With r2SCAN meta-GGA, we obtain for MnPaPu2O8 [P-1] a magnetic moment at the Mn site of 3.30 μ_B and a magnetic moment at the Pa site of 0.04 μ_B.

Calculations on intermetallic RhPd₃ [I4/mmm] with r2SCAN meta-GGA yield a magnetic moment at the Rh site of 1.31 μ_B.

With r2SCAN meta-GGA, we obtain for Chevrel phase YbMo₆Se₈ a magnetic moment at the Yb site of 0.27 μ_B.

Calculations on LiV₄OF₁₁ [P1] with r2SCAN+U yield a magnetic moment at the O site of -0.14 μ_B.

Calculations on MnPtCu2 [I4/mmm] with r2SCAN meta-GGA yield a magnetic moment at the Mn site of 3.97 μ_B, a magnetic moment at the Pt site of 0.19 μ_B and a magnetic moment at the Cu site of 0.07 μ_B.

Calculations on cesium zinc plutonium fluoride (Cs₂Zn₃PuF₁₂) [R3̄m] with r2SCAN meta-GGA yield a magnetic moment at the Pu site of 3.54 μ_B.

Calculations on sodium silver zinc bromide (NaAg₂ZnBr₆) [C2/c] with r2SCAN+rVV10 yield a magnetic moment at the Ag site of 0.17 μ_B.

Calculations on La6Zn2N [P21/c] with r2SCAN meta-GGA yield a magnetic moment at the Zn site of -0.09 μ_B.